At the HSE level, AuTeI₃ [C2/m] shows a computed min. direct gap of 1.71 eV.
At the r²SCAN, averaged at 300 K level, CaMnZnP2 [P3m1] shows an average hole effective mass of 0.47 mₑ.
At the r²SCAN level, Tl₂SnP₂S₆ [P3̄] shows a conduction-band density of states effective mass of 0.45 mₑ, a lightest principal electron mass of 0.38 mₑ, an effective electron mass m_n* in the direction of largest mass of 0.51 mₑ, an interband spacing to the next-higher band at the electron band edge of 1.61 eV, a hole density-of-states effective mass of 2.45 mₑ and a lowest hole effective mass in any crystal direction of 0.39 mₑ.
According to r²SCAN, D019 Ni₃In has a maximum local moment m_max of 0.43 μ_B, a volume magnetization μ_0M of 0.00 T, an absolute DOS spin polarization at E_F of 0.0 % and a magnetic energy difference ΔE = E_other − E_FM (lowest-energy other order) of -5 meV per magnetic atom.